| Formula | Theory | Remark | Result |
|---|---|---|---|
| Pt3Ir on top of Al2O3 | r2SCAN | a learned potential made the glass; this method failed a lab check: effective work function on HfO₂ | effective work function (EWF) 5.33 eV |
| CoTi on top of SiO2 | r2SCAN | a learned potential made the glass | effective work function (EWF) 3.73 eV; vacuum WF of the gate electrode with the dielectric removed 3.39 eV; W_sep (unrelaxed) 2.01 J/m^2 |